Computed values

According to r2SCAN+rVV10, Sr3PbS4 (I4/mmm, No. 139) has a total spin moment per formula unit of 0.00 μB.